Na3MoO4F [Pnma] by r2SCAN meta-GGA => shear modulus 22.1 GPa, Young's modulus 55.7 GPa, Poisson ratio 0.26, density 3.10 g/cm³, hydrostatic bulk modulus 36.8 GPa, universal anisotropy index 0.35
PdAu2Zn5 [I4/mmm] by r2SCAN meta-GGA (remark: metallic, and in good metals electrons carry most of the heat) => bulk over shear modulus 4.37, longitudinal sound speed 3.84 km/s, transverse sound speed 1.61 km/s, mean sound speed 1.82 km/s, Debye temperature 220 K, minimum lattice thermal conductivity 0.65 W/(m K)
ZrRh6Ge3P [P-6m2] by r2SCAN meta-GGA => reflectance (450 nm) 51 %, reflectance (550 nm) 54 %, reflectance (633 nm) 52 %, reflectance (650 nm) 52 %
La2Te2S [Cmc21], 600 K by r2SCAN+rVV10 => lattice thermal conductivity 0.89 W/(m K), isotopically pure lattice thermal conductivity 0.90 W/(m K), lattice thermal conductivity in 100 nm grains 0.76 W/(m K), lattice thermal diffusivity 0.72 mm²/s, isochoric heat capacity 1.24 MJ/(m³ K), heat capacity weighted anharmonic linewidth percent of frequency 3.1
rock-salt lanthanum arsenide, (100) facet by r2SCAN meta-GGA => surface energy 0.6 J/m2
Ag2WO4 [Pnn2] by r2SCAN0 => volume 14 Å³/atom
Ag0.5Cu1.5CdSiS4 [Pmn21], randomly mixed alloy by HSE06 hybrid DFT => calculated band gap with spin-orbit coupling 2.25 eV, calculated gap bowing 0.22 eV
PF3 (phosphorus trifluoride) [Ama2] by r2SCAN+D3(BJ) => onset of strong absorption (10 per μm) 6.437 eV, reflectance at 589 nm 3.592 %, refractive index at 589 nm 1.468, extinction coefficient at 589 nm 0.000, refractive index at 193 nm 2.188, extinction coefficient at 193 nm 0.121
RaPuS3 [Pnma] by r2SCAN+rVV10 => mean Bader charge (Ra) 1.57 e, mean Bader charge (Pu) 1.95 e, mean Bader charge (S) -1.17 e
NiCuSn2 [Pmma], neutral V_Ni center, 32-atom cell, chemical potentials of the pure elements by vdW-DF2 (remark: doubtful: it includes the strain energy of another functional's geometry) => formation energy -0.2 eV
NiCu3 [Pmmn] by r2SCAN meta-GGA => elastic constant (C11) 317 GPa, elastic constant (C12) 114 GPa, elastic constant (C13) 103 GPa, elastic constant (C22) 254 GPa, elastic constant (C23) 167 GPa, elastic constant (C33) 271 GPa
CoV2F9 [C2] by r2SCAN+U => mean Bader charge (Co) 1.64 e, mean Bader charge (V) 2.33 e, mean Bader charge (F) -0.70 e
MgZn2O3 [Cmc21], (310) surface by r2SCAN meta-GGA => surface energy 1.2 J/m2
GaAlSb2 [Cm] by LAK (remark: doubtful: it includes the strain energy of another functional's geometry) => formation energy -0.2 eV/atom
NiCo2TiO6 [R3] by HSE06 hybrid DFT => volume 9 Å³/atom
SrZrPt [P4/nmm] by r2SCAN meta-GGA => interband ε2 (3 eV) 8.7, interband ε2 (5 eV) 7.0
CeZrF7 [P21] by r2SCAN+U => bulk over shear modulus 1.90, longitudinal sound speed 4.46 km/s, transverse sound speed 2.48 km/s, mean sound speed 2.76 km/s, Debye temperature 319 K, minimum lattice thermal conductivity 0.79 W/(m K)
film of CuAlSe2(110) (I-42d) on ZnGeAs2(110) (I-42d) by r2SCAN+rVV10 with dielectric-dependent hybrid r2SCAN band edges (remark: not checked against measurements) => valence offset (film less substrate) -0.81 eV, conduction offset (film less substrate) 0.78 eV
C11H14BrNO3 [P21] by r2SCAN+rVV10 => mean Bader charge (C) 0.31 e, mean Bader charge (H) 0.10 e, mean Bader charge (O) -1.13 e, mean Bader charge (N) -1.32 e, mean Bader charge (Br) -0.09 e
BaPdCr2O8 [P-3] by r2SCAN meta-GGA => hole mass (in the ab plane) 2.8 m_e, hole mass (along c) 4.4 m_e
MnCu4ZnAl2 [P4/mmm] by MS0 (remark: doubtful: it includes the strain energy of another functional's geometry) => formation energy -0.2 eV/atom
Ba6SnNb4O18 [R-3m], hole carriers by r2SCAN + SOC => Seebeck coefficient at 900 K (doping 1e+18 per cm³) 830 μV/K, Seebeck coefficient at 900 K (doping 1e+19 per cm³) 632 μV/K, Seebeck coefficient at 900 K (doping 1e+20 per cm³) 433 μV/K, Seebeck coefficient at 900 K (doping 1e+21 per cm³) 233 μV/K
Nb3Mn [Immm] by r2SCAN meta-GGA => electrons per atom (filled shells, Nb 4d) 4.3, band centre from the Fermi level (filled shells, Nb 4d) -1.90 eV, electrons per atom (filled shells, Mn 3d) 5.6, band centre from the Fermi level (filled shells, Mn 3d) -2.39 eV
Pb6S2Se3Te [P-3m1], neutral S_i center, 36-atom cell, chemical potentials of the pure elements by optB88-vdW => formation energy 1.1 eV
C11H18BNO5 [P21] by r2SCAN+rVV10 shifted to the HSE06 gap => onset of direct absorption at 1 per μm 5.09 eV, calculated onset above band gap 0.09 eV, onset of direct absorption at 10 per μm 5.27 eV, direct absorption at 589 nm 0.00 per μm, efficiency of an ideal solar cell 0.5 μm thick by direct absorption 0.0 %
AsSeS [P21] by r2SCAN and r2SCAN+rVV10 (remark: signs depend on the cell's orientation) => Pockels coefficient (r22) 3.28 pm/V, Pockels coefficient (r12) -2.60 pm/V, Pockels coefficient (r41) 1.91 pm/V, Pockels coefficient (r43) -1.56 pm/V, Pockels coefficient (r61) -1.52 pm/V, Pockels coefficient (r52) 0.59 pm/V
KIrAs [P4/nmm] by rev-vdW-DF2 => volume 28 Å³/atom
Sc2Pd3Zn4 [C2/m] by r2SCAN meta-GGA => unscreened plasma energy of free electrons 4.36 eV, least unscreened plasma energy over polarisations 3.52 eV, lowest plasmon 12.84 eV, plasmonic quality −ε1/ε2 at 633 nm 0.22, sunlight absorbed by an opaque piece 41 %, daylight through a 10 nm film 28 %
C16H16ClNO2S [P-1] by r2SCAN + SOC => valence spin splitting 0.00 meV, valence spin splitting coefficient α 0.00 eV Å, conduction spin splitting 0.00 meV, conduction spin splitting coefficient α 0.00 eV Å
Co2TiGe [Fm-3m] by DFT (PBEsol) => current weighted mean free path at 300 K 6.3 nm, currents spin polarisation towards the majority 100 %
Pd6In2Bi [P-62m] by r2SCAN meta-GGA => quadrupole coupling size (Bi) 278 MHz, highest NQR line (Bi) 46.4 MHz
Rb9BaCu2Sb4 [P1], two widely spaced dopants by HSE06 hybrid DFT (remark: doubtful: the moment doesn't fit the electron count, so bands are partly filled on this k-mesh) => calculated widest gap near the Fermi level 0.597 eV, calculated gap between filled and empty levels 0.000 eV, net spin moment of the cell 1.75 μB, largest spin moment on one atom 0.105 μB